With r2SCAN+rVV10, we obtain for a (01-13)-oriented surface of Janus SnSeS a γ_surf of 0.34 J/m^2.

With MACE-MPA-0 (machine-learned potential), we obtain for a (110)-oriented surface of La-Y-Ag-Zn compound LaYAgZn (F-43m) (slab thickness = 12.9 Å) a γ_surf of 0.80 J/m^2.

With DFT-r2SCAN, we obtain for a (321)-oriented surface of A15 V3Pt a γ_surf of 2.79 J/m^2.

With r2SCAN+rVV10, we obtain for a (001)-oriented surface of Ag2NOF7 (P21) a γ_surf of 0.28 J/m^2.

Calculations on a (02-1)-oriented surface of Mg2Zr5O12 (magnesium zirconium oxide) (P1) with DFT-r2SCAN yield a γ_surf of 1.15 J/m^2.

With DFT-r2SCAN, we obtain for a (113)-oriented surface of Ho-Hg-Pb compound Ho2HgPb3 (Amm2) a γ_surf of 0.68 J/m^2.

With DFT-r2SCAN, we obtain for a (001)-oriented surface of LaRu2As2 (lanthanum ruthenium arsenide) (I4/mmm) (half a plane of La termination above As) a γ_surf of 0.83 J/m^2.

Calculations on a (100)-oriented surface of CoAl2O4 spinel with DFT-r2SCAN yield a γ_surf of 1.73 J/m^2.